Simulation summary

Task: estimate the HSE06 + spin-orbit coupling result for SnAgSeF (space group P4/nmm).
Answer: undoped Seebeck coefficient (a, 900 K) -35 μV/K and undoped Seebeck coefficient (c, 900 K) -1000 μV/K

Q: What does hybrid DFT (HSE06) give for copper plutonium tin sulfide (CuPuSnS3) (space group P21/m)?
A: The calculated band gap is 1.7 eV.

Task: estimate the DFT (r2SCAN) result for the Ba-Ni-Pd-Ga compound BaNiPdGa (space group R3m).
Answer: interband ε2 (3 eV) 6.4 and interband ε2 (5 eV) 4.4

Task: estimate the r²SCAN + spin-orbit coupling result for the Ti-Cr-Ag compound Ti2CrAg (space group P4/mmm).
Answer: orbital moments (spins along c, Ti) -0.005 μB and orbital moments (spins along a, Ti) -0.005 μB

Q: What does r²SCAN + spin-orbit coupling give for conduction electrons in AuLaBaTe2S (space group Cmcm) (remark: The undoped crystal's own electrons and holes change the coefficient by 10 μV/K or more up to 10¹⁸ per cm³ at 900 K, and the second set's often at heavier doping and lower temperature too. Those values hang on the gap, and on giving electrons and holes the same relaxation time. r2SCAN usually makes a gap too narrow)?
A: The Seebeck coefficient at 900 K (doping 1e+18 per cm³) is -602 μV/K, the Seebeck coefficient at 900 K (doping 1e+19 per cm³) is -425 μV/K, the Seebeck coefficient at 900 K (doping 1e+20 per cm³) is -238 μV/K and the Seebeck coefficient at 900 K (doping 1e+21 per cm³) is -88 μV/K.

Q: What does DFT (r2SCAN) give for yttrium platinum phosphide (YPt8P2) (space group C2/m)?
A: The elastic constant (C46) is 0.7 GPa.

Q: What does DFT (r2SCAN) give for the 193Ir nuclear gamma resonance (NGR) spectrum of Nb-Ir-Pt compound Nb3Ir2Pt (space group P4/mmm)?
A: The isomer shift against Ir metal (Ir) is 1.13 mm/s.

Q: What does r²SCAN+rVV10 give for amorphous Zr58Hf27La15 oxide (remark: a learned potential made the glass)?
A: The density is 6.69 g/cm³.

Task: estimate the r²SCAN+rVV10 result for USe2Br2 (space group P-1).
Answer: hole mass (at 4° from a) 37 m_e

Task: estimate the DFT-PBEsol result for MgGa2SiN4 (space group I-42m) (at 9 GPa).
Answer: lowest optical phonon at the zone centre (negative if imaginary) 210.2 cm⁻¹, mean electronic relative permittivity 5.062, long-wavelength refractive index (mean over directions) 2.250 and birefringence (extraordinary less ordinary index) 0.022

Q: What does hybrid DFT (HSE06) give for Sc3Pt2Al (space group Immm) (-2% biaxial strain in the (001) plane)?
A: The volume is 19 Å³/atom.

Task: estimate the r²SCAN+rVV10 result for NbRh3 (100)/TaNi3 (010).
Answer: work of separation 4.90 J/m², shortest distance across 2.30 Å and contact potential 0.12 eV

Q: What does DFT (r2SCAN) give for chalcopyrite ZnSiAs2?
A: The calculated band gap is 1.4 eV.
Experiment gives it a band gap of 1.7 eV (chalcopyrite, 298 K).

Q: What does hybrid DFT (HSE06) give for cesium palladium mercury bromide (Cs2PdHgBr6) (space group I4/mmm) (-3% uniaxial strain parallel to [100])?
A: The volume is 36 Å³/atom.

Q: What does PBEsol+SOC give for the Ho-Au-Pb compound HoAuPb (space group F-43m)?
A: The density of states within about 0.2 eV of the Fermi level is 1.338 states/eV per atom, the largest spin moment on one atom is 3.447 μB and the largest orbital moment on one atom, in size is 3.745 μB.

Task: estimate the HISS result for cobalt zinc germanide (Co2ZnGe2) (space group P-3m1).
Answer: lowest optical phonon at the zone centre (negative if imaginary) 147.1 cm⁻¹

Task: estimate the DFT (r2SCAN) result for protactinium silicide (PaSi2) (space group P6/mmm).
Answer: reflectance (450 nm) 43 %, reflectance (550 nm) 44 %, reflectance (633 nm) 53 % and reflectance (650 nm) 55 %

Q: What does DFT (r2SCAN) give for CdZnSeS (space group R3m)?
A: The lattice thermal conductivity in its best direction at 300 K by the Boltzmann equation in r2SCAN is 10.66 W/(m K).

Task: estimate the r²SCAN+rVV10 result for ordered Mg0.5Zn0.5As (space group Pca21).
Answer: net magnetic moment 0.0 μB/atom

Task: estimate the r²SCAN+rVV10 result for Bi4Ca12PN3 (space group Im-3m).
Answer: mean electron effective mass 0.30 m_e

Task: estimate the r²SCAN+U result for sodium manganese gallium fluoride (Na2MnGaF8) (space group Cmmm).
Answer: energy above hull 29 meV/atom and density 3.56 g/cm³

Q: What does PET-OMat-S (machine-learned potential) give for the W-V compound W5V2 (space group I4/mmm)?
A: The formation energy is 0.0 eV/atom.

Q: What does r²SCAN+rVV10 give for the (0001) surface of lead tin telluride (PbSn2Te4) (space group R-3m)?
A: The work function is 5.1 eV.

Q: What does PET-OMAD-S (machine-learned potential) give for Cd7Se5Te2 (space group R3m)?
A: The lowest optical phonon at the zone centre (negative if imaginary) is 16.21 cm⁻¹.